When In2Sr3As4 in C2/m, #12 is calculated with r2SCAN+rVV10 shifted to the HSE06 gap, the calculated onset above band gap is 0.32 eV, the onset of direct absorption at 10 per μm is 2.32 eV, the direct absorption at 589 nm is 7.0 per μm and the efficiency of an ideal solar cell 0.5 μm thick by direct absorption is 17.3 %.

When WPuO6 in R-3, #148 is calculated with r2SCAN shifted to the HSE06 gap, the calculated onset above band gap is 0.19 eV, the onset of direct absorption at 10 per μm is 2.78 eV, the direct absorption at 589 nm is 0.00 per μm and the efficiency of an ideal solar cell 0.5 μm thick by direct absorption is 15.8 %.

We ran r2SCAN+U shifted to the HSE06 gap on MgCo4P8O28 in P1, #1 and found that its calculated onset above band gap is 0.02 eV, its onset of direct absorption at 10 per μm is 1.03 eV, its direct absorption at 589 nm is 6.3 per μm and its efficiency of an ideal solar cell 0.5 μm thick by direct absorption is 30.2 %.

We ran r2SCAN shifted to the HSE06 gap + SOC on TaPa3K4N8 in R-3m, #166 and found that its calculated onset above band gap is 0.41 eV, its onset of direct absorption at 10 per μm is 3.24 eV, its direct absorption at 589 nm is 0.00 per μm and its efficiency of an ideal solar cell 0.5 μm thick by direct absorption is 7.6 %.